Simulation summary

## Zr₃Fe₃CuGe₂ (P6̄2m, hexagonal)
r2SCAN meta-GGA results
Drude plasma frequency: 2.44 eV
rms band velocity at the Fermi level: 3.29 ×10⁵ m/s
ρλ: 28.9 ×10⁻¹⁶ Ω m²
ħω_p,min: 2.11 eV
largest principal plasma frequency: 2.99 eV
ρ × λ (best axis): 20.1 ×10⁻¹⁶ Ω m²

## BaRh₂GaP (I4mm, tetragonal)
r2SCAN meta-GGA results
Drude plasma frequency: 3.00 eV
rms band velocity at the Fermi level: 5.79 ×10⁵ m/s
ρλ: 32.6 ×10⁻¹⁶ Ω m²
ħω_p,min: 2.58 eV
largest principal plasma frequency: 3.70 eV
ρ × λ (best axis): 24.5 ×10⁻¹⁶ Ω m²